Computed values

Cu3NbSe3S (R3m, rhombohedral); r²SCAN; calculated band gap: 1.57 eV
Ba3SnO5 (P4/ncc, tetragonal); HSE; calculated band gap: 3.29 eV
C9H8O4S (P-1, triclinic); HSE; calculated band gap: 3.33 eV
CeGdAl2O6 (Imm2, orthorhombic); HSE; calculated band gap: 3.33 eV